Computed values

According to r²SCAN, interstitial Si in Nb₄N₅ (space group I4/m) has a binding energy of a single interstitial Si atom of -1.53 eV, a relaxation volume of one Si interstitial of 2.9 Å³ and a M_tot(host cell + one Si atom) − M_tot(host cell) of 0.00 Bohr magnetons. At the r²SCAN level, interstitial Si in orthorhombic perovskite SrNbO₃ (remark: with one O atom pushed out of its site) shows a binding energy of a single interstitial Si atom of -5.17 eV and a relaxation volume of one Si interstitial of 17.6 Å³.